Computed values

Formula, Symmetry, System, Theory, Result
ordered AgIn0.5Ga0.5Te2, I-4, "In-on-Ag antisite defect (In(Ag)), Wyckoff site 2a, x = 0, y = 0, z = 0", r2SCAN+rVV10 with HSE06 band edges, (0/+2) transition level above the valence band 0.81 eV; (0/+2) transition level below the conduction band 0.32 eV
Br12NiSc7, R-3, -, r2SCAN+rVV10, J_s 0.023 T
HfPdTi, P4/nmm, -, r²SCAN, Im ε_inter at ħω = 0.5 eV 30; Im ε_inter at ħω = 0.75 eV 40; Im ε_inter at ħω = 1 eV 39; Im ε_inter at ħω = 1.25 eV 33; Im ε_inter at ħω = 1.5 eV 35; Im ε_inter at ħω = 2 eV 23
Pd5SnSi, P4/mmm, -, r²SCAN, electric field gradient (EFG) V_zz at silicon nuclei -0.16 ×10²¹ V/m²; electric field gradient asymmetry η at the silicon nucleus 0.00
Co4IrTa, F-43m, -, r²SCAN, wavelength at the reflectance minimum 600 nm; reflectance at the dip minimum 51 %
CaBiS2F, P4/nmm, -, r2SCAN+rVV10, elastic tensor component C11 131 GPa; elastic tensor component C12 52.4 GPa; elastic tensor component C13 34.8 GPa; elastic tensor component C33 83.1 GPa; elastic tensor component C44 14.8 GPa; elastic tensor component C66 64.1 GPa
open-framework Si (Si24), Cmcm, 300 K, r²SCAN, cubic anharmonic force as a percentage of the harmonic force at classical thermal displacements 15; four-phonon percentage of the total scattering rate of heat-carrying phonons 6; coherences' conductivity κ_C as a percentage of total lattice thermal conductivity 0.00
CrSSe, P-3m1, -, r2SCAN+rVV10, bulk-to-shear modulus ratio 1.82; longitudinal sound velocity 3.76 km s⁻¹; shear wave velocity 2.12 km s⁻¹; average sound speed v_avg 2.36 km s⁻¹; θ_Debye 265 K; κ_min 0.63 W m⁻¹ K⁻¹